| Crystal | Space group | Case | Functional | Result |
|---|---|---|---|---|
| YBiO4 | I41/amd | (001) in-plane biaxial strain of -2.4%, no out-of-plane cell relaxation | mBJ | calculated smallest direct gap 2.327 eV |
| Ba2Al2O5 | P4/mmm | at 20 GPa | HSE | calculated smallest direct gap 2.618 eV |
| Cu2HgSiS4 | I-42m | - | HSE | calculated smallest direct gap 1.668 eV; median energy of the optical transitions 6.421 eV |
| ScAlN2 | P4/mmm | at 2 GPa | GLLB-SC | calculated smallest direct gap 2.261 eV |
| MgZn3S2Se2 | R3m | ε_[0001] = +1%, uniaxial | M06-HF | calculated smallest direct gap 7.672 eV |
| Rb2AgLaCl6 | Fm-3m | - | r²SCAN | calculated smallest direct gap 4.036 eV |
| hafnium triselenide (HfSe3) | P21/m | ε_[100] = +2%, uniaxial | r2SCAN+D3(BJ) | calculated smallest direct gap 0.864 eV |
| Al7InN8 | P-3m1 | - | HSE | calculated smallest direct gap 5.306 eV; median energy of the optical transitions 10.27 eV |
| MgSn3O4 | Pmm2 | - | GW (G₀W₀@r2SCAN) | calculated smallest direct gap 2.792 eV |
| GaAl4P4As | R3m | - | revPBE0 | calculated smallest direct gap 3.545 eV; median energy of the optical transitions 6.427 eV |
| Li2CdSiTe4 | I-42m | - | B3LYP | calculated smallest direct gap 2.439 eV |
| BiSb3Se6 | Cm | - | HSE06+D3(BJ) | calculated smallest direct gap 0.389 eV; hole mass (harmonic mean over directions) 0.238 m_e |